Calculated properties

| Crystal | Symmetry | Functional | Remark | Cell volume V (18 atoms) [Å³] |
|---|---|---|---|---|
| Au5Ni4 | C2/m | r²SCAN | doubtful | 261.6 |